When orthorhombic chromium iron boride (CrFeB) in Pnma is calculated with DFT-r2SCAN, the m(Cr) is 0.90 μ_B, the m(Fe) is 1.98 μ_B and the m(B) is -0.13 μ_B. We ran r2SCAN+U on Na2InUCl8 in P2/m and found that its m(U) is 2.69 μ_B. We ran DFT-r2SCAN on cubic silver nickel sulfide (AgNi2S4) in Fd-3m and found that its m(Ni) is 0.51 μ_B. We ran r2SCAN+rVV10 on monoclinic CsPuGeS3 in P21/m and found that its m(Pu) is 4.70 μ_B. When monoclinic La6Ge2C in P21/c is calculated with DFT-r2SCAN, the m(C) is -0.06 μ_B. When Ag2MnV2Te6 in C2/m is calculated with r2SCAN+rVV10, the m(Mn) is 3.86 μ_B and the m(V) is 2.09 μ_B. We ran r2SCAN+rVV10 on trigonal strontium mercury protactinium chloride (SrHgPaCl6) in P-31c and found that its m(Pa) is 0.93 μ_B. We ran DFT-r2SCAN on tetragonal potassium technetium oxide (K4TcO5) in I4 and found that its m(Tc) is 0.45 μ_B. We ran DFT-r2SCAN on monoclinic iron rhodium arsenide (Fe3RhAs8) in P2/m and found that its m(Rh) is 0.24 μ_B. We ran DFT-r2SCAN on YFe4Zn in F-43m and found that its m(Y) is -0.34 μ_B, its m(Fe) is 2.64 μ_B and its m(Zn) is -0.15 μ_B. When orthorhombic manganese selenide (MnSe2) in Cmce is calculated with r2SCAN+rVV10, the m(Mn) is 3.30 μ_B and the m(Se) is -0.17 μ_B. Experiment gives MnSe2 (cubic, Pa-3) an ordered moment of 5 μB (for Mn, 4.2 K). We ran r2SCAN+U+rVV10 on triclinic Ge2MoF8 in P-1 and found that its m(Mo) is 1.07 μ_B. When Cs2RhNp2Se6 in P-1 is calculated with r2SCAN+rVV10, the m(Rh) is 0.05 μ_B and the m(Np) is 3.39 μ_B. We ran r2SCAN+rVV10 on monoclinic nickel vanadium selenide (NiVSe4) in P2/m and found that its m(Ni) is 0.37 μ_B and its m(V) is 1.30 μ_B. We ran DFT-r2SCAN on Ca2NiPd3 in R-3m and found that its m(Ni) is 0.24 μ_B and its m(Pd) is 0.03 μ_B. When tetragonal europium ruthenium germanide (EuRu2Ge2) in I4/mmm is calculated with DFT-r2SCAN, the m(Eu) is 6.75 μ_B and the m(Ru) is -0.03 μ_B.